Computed values

We ran r²SCAN+rVV10 on CsSi4Se10H3 (space group P-1, triclinic) and found that its magnetic moment per formula unit is 0.00 μB. We ran r²SCAN+rVV10 on sodium lead neptunium bromide (NaPb2NpBr8) (space group P2/m, monoclinic) and found that its net magnetic moment per formula unit is 4.00 μB. When barium neptunium tantalum oxide (BaNpTaO6) (space group P-31c, trigonal) is calculated with r2SCAN, the net moment is 2.00 μB/formula unit. When Mg4C3N12 (space group R-3m, rhombohedral) is calculated with r2SCAN, the total magnetic moment is 0.00 μB/formula unit. We ran WC on cubic perovskite VPbO3 (remark: doubtful) and found that its total magnetic moment is 0.64 μB per formula unit. We ran r2SCAN on Ca2YP (space group P4/nmm) and found that its magnetic moment is 0.07 μB per formula unit. We ran HSE06 on Th3PoO8 (space group Pm-3m) and found that its net moment is 0.00 μB/formula unit. We ran LDA on Fe2PtPd (space group Pmm2) (remark: another spin order may be lower) and found that its net moment is 6.33 μB per formula unit. When CoCa3Ge5O14 (space group P321, trigonal) is calculated with PBE+U (remark: another spin order may be lower), the magnetic moment per formula unit is 3.0 μB. When CrSc24Se24S23 (space group P1, triclinic) is calculated with r2SCAN (remark: the magnetic order is undecided), the net magnetic moment is 3.88 μB per formula unit. When Cs3PuO4(OH)2·H2O (space group P21/c, monoclinic) is calculated with r²SCAN+U, the net moment is 1.00 μB/formula unit. When ZrPtSn (space group F-43m) is calculated with r2SCAN, the magnetic moment is 0.00 μB/formula unit. When Ca2Ti2MnO8 (space group C2/m) is calculated with optB86b-vdW (remark: another spin order may be lower), the magnetic moment is 3.00 μB per formula unit. We ran r2SCAN on titanium tungsten nitride (TiWN2) (space group Imm2, orthorhombic) and found that its magnetic moment is 0.00 μB per formula unit. We ran r2SCAN on Mg2SrBa3Te2O12 (space group R3m, rhombohedral) and found that its magnetic moment is 0.00 μB/formula unit. We ran HSE06 on terbium copper telluride (TbCu3Te3) (space group R-3, rhombohedral) (remark: 4f moments left out) and found that its magnetic moment is 0.00 μB per formula unit. We ran HSE06 on Cu6TaVS8 (space group P-4m2) and found that its net moment per formula unit is 0.00 μB. When chromium iron cobalt germanide (CrFeCoGe) (space group F-43m, cubic) is calculated with PBEsol (remark: doubtful; another spin order may be lower), the magnetic moment is 2.56 μB/formula unit. We ran PBEsol on HfCoNiIn intermetallic (space group F-43m, cubic) and found that its magnetic moment per formula unit is 0.67 μB. We ran r2SCAN on sodium silver iron oxide (Na3AgFeO3) (space group Cc, monoclinic) (remark: another spin order may be lower) and found that its magnetic moment is 4.0 μB per formula unit. We ran r2SCAN on LaPdIn4 intermetallic (space group Cmcm, orthorhombic) and found that its net magnetic moment per formula unit is 0.00 μB. When aluminum tungsten nitride (Al2WN4) (space group Fd-3m, cubic) is calculated with r2SCAN, the magnetic moment per formula unit is 0.00 μB. When cobalt ruthenium tungsten telluride (CoRuWTe6) (space group P-1, triclinic) is calculated with r²SCAN+rVV10 (remark: the magnetic order is undecided), the total spin moment is 1.00 μB/formula unit. When Mg3Si9B36C (space group R3m) is calculated with r2SCAN, the total spin moment is 0.00 μB per formula unit.